Simulation summary

Task: estimate the r²SCAN result for ScRh3B2 in P6/mmm (+3% shear strain between [0001] and [1-100]).
Answer: lowest zone-center optical phonon frequency (negative if imaginary) -26.68 cm-1

Task: estimate the HSE result for SrFeSi in P4/nmm, tetragonal.
Answer: calculated VBM–CBM gap 0.00 eV

Q: What does HSE give for the point defect Li<sub>Zn</sub> in Zn<sub>2</sub>Si<sub>2</sub>AsP<sub>3</sub> in C2, monoclinic?
A: The trap level E<sub>t</sub> − E<sub>v</sub> (0/−) is 0.04 eV and the trap depth E<sub>c</sub> − E<sub>t</sub> (0/−) is 1.86 eV.

Q: What does r2SCAN+U give for Sr<sub>4</sub>CuZnW<sub>2</sub>O<sub>12</sub> in P4/m, tetragonal?
A: The mean combined spin moment of each Cu atom and the polarization it induces is 1 μB.

Task: estimate the r2SCAN+rVV10 result for C<sub>9</sub>H<sub>15</sub>GdO<sub>12</sub> in Cc, monoclinic.
Answer: conduction-band density-of-states effective mass 4.9 mₑ, effective density of states in the conduction band at 300 K 2.7e+20 cm⁻³, gap to the next-higher conduction band in the same spin channel 0.09 eV, opposite-spin CB edge relative to the overall CB minimum 0.00 eV, valence-band hole effective mass 3.2 mₑ and valence-band density-of-states effective mass 6.0 mₑ

Q: What does r²SCAN give for the 193Ir Mössbauer spectrum of FeIrSb₂Ti₂ in R3m?
A: The Ir Mössbauer isomer shift with respect to iridium metal is 0.59 mm/s.

Q: What does r2SCAN with spin–orbit coupling give for holes in LuGaO<sub>3</sub> in P6<sub>3</sub>cm, hexagonal (remark: The holes are so heavy that they may hop rather than move in bands, which the calculation assumes)?
A: The Seebeck coefficient α for a doping density of 1e+18/cm³ at 900 K is 853 μV/K, the Seebeck coefficient α for a doping density of 1e+19/cm³ at 900 K is 654 μV/K, the Seebeck coefficient α for a doping density of 1e+20/cm³ at 900 K is 456 μV/K and the Seebeck coefficient α for a doping density of 1e+21/cm³ at 900 K is 259 μV/K.

Task: estimate the r²SCAN result for Ca<sub>2</sub>AgAl<sub>7</sub> in P-4m2, tetragonal (cell parameters taken from La<sub>2</sub>AgAl<sub>7</sub>).
Answer: bulk resistivity at room temperature 19.6 micro-ohm cm

Task: estimate the r2SCAN with spin–orbit coupling result for Ca<sub>3</sub>BiSb in Pmmn, orthorhombic (remark: The undoped crystal's own electrons and holes change the coefficient by 10 μV/K or more up to 10¹⁸ per cm³ at 600 K and up to 10¹⁹ at 900 K, and the second set's often at heavier doping and lower temperature too. Those values hang on the gap, and on giving electrons and holes the same relaxation time. r2SCAN usually makes a gap too narrow).
Answer: undoped a-axis Seebeck coefficient at 600 K -223 μV/K, undoped a-axis Seebeck coefficient at 900 K -209 μV/K, undoped b-axis Seebeck coefficient at 600 K 641 μV/K, undoped b-axis Seebeck coefficient at 900 K 456 μV/K, Seebeck tensor component S<sub>cc</sub> at 600 K without doping -432 μV/K and Seebeck tensor component S<sub>cc</sub> at 900 K without doping -383 μV/K

Q: What does r²SCAN give for YbAu<sub>3</sub>Al<sub>7</sub> in R-3c, rhombohedral?
A: The density of states at the Fermi level with spin-orbit coupling is 0.81 per eV per atom.

Q: What does r²SCAN give for KNbS<sub>2</sub> in P6<sub>3</sub>/mmc, hexagonal?
A: The calculated direct band gap deformation potential ∂E<sub>g</sub>,dir/∂ln V is -2.94 eV and the incompressibility K is 77.5 GPa.

Task: estimate the SevenNet-0 (machine-learned potential) result for the (100) surface of YSc2Sb3 in I4/mmm (6.3 Å film).
Answer: surface formation energy 0.97 J/m2

Q: What does GGA-PBEsol give for La<sub>2</sub>Co<sub>2</sub>O<sub>5</sub> in Pbam, orthorhombic?
A: The density of states N(E) averaged over approximately E<sub>F</sub> ± 0.4 eV is 0.586 states/eV per atom, the spin polarization near the Fermi level is -68.63 % and the largest local spin magnetic moment μ<sub>spin</sub> is 1.322 μB.

Task: estimate the HSE06 with spin–orbit coupling result for holes in cubic double perovskite Sr<sub>2</sub>GaSbO<sub>6</sub>.
Answer: Seebeck coefficient α for a doping density of 1e+18/cm³ at 300 K 706 μV/K, Seebeck coefficient α for a doping density of 1e+19/cm³ at 300 K 508 μV/K, Seebeck coefficient α for a doping density of 1e+20/cm³ at 300 K 313 μV/K and Seebeck coefficient α for a doping density of 1e+21/cm³ at 300 K 138 μV/K

Task: estimate the evGW@r2SCAN result for RbK₃Zn₂As₂H₂ in Pm (uniaxial strain ε = -1.2% along [001]).
Answer: calculated VBM–CBM gap 3.22 eV

Task: estimate the r2SCAN shifted to the HSE06 gap result for Rb<sub>2</sub>Ga<sub>2</sub>As<sub>2</sub>O<sub>7</sub> in P-3m1, trigonal.
Answer: lowest photon energy with direct absorption coefficient α<sub>dir</sub> ≥ 1 μm⁻¹ 5.59 eV, calculated absorption onset relative to the band gap 0.05 eV, lowest photon energy with direct absorption coefficient α<sub>dir</sub> ≥ 10 μm⁻¹ 5.64 eV, coefficient of direct absorption for 589 nm light 0.00 per μm and ideal solar cell efficiency η (thickness L = 0.5 μm, direct absorption) 0.0 %